DFT results

Q: What does MACE-MPA-0 (machine-learned potential) give for Cu3Sr2S3O2 (Imm2, no. 44)?
A: The cell volume V is 356.6 Å³ and the number of atoms in the cell is 20.

Q: What does LDA give for LT-PtTiGe?
A: The cell volume V is 202.4 Å³, the number of atoms in the cell is 12 and the volume per atom is 16.86 Å³.

Task: estimate the r2SCAN+rVV10 result for β-V2O5 (P21/m).
Answer: cell volume V (Z = 2) 156.0 Å³

Task: estimate the r²SCAN result for SnNb3C2 (P6_3/mmc, no. 194).
Answer: cell volume V 171.0 Å³, number of formula units Z 2 and volume per atom 14.25 Å³

Task: estimate the AM05 result for LaBaNaBr6 (P3, no. 143).
Answer: cell volume V (Z = 1) 274.9 Å³ and volume per atom 30.55 Å³

Q: What does PBEsol give for Cd4SeS3 (Pm-3m)?
A: The cell volume V (8 atoms) is 162.1 Å³.

Task: estimate the HSE06 result for VCr7Cs24O28 (P1, no. 1).
Answer: cell volume V (60 atoms) 1438 Å³

Task: estimate the r²SCAN result for AlMn3Nb2 (P6_3/mmc, no. 194).
Answer: cell volume V 177.4 Å³, number of formula units Z 2 and volume per atom 14.78 Å³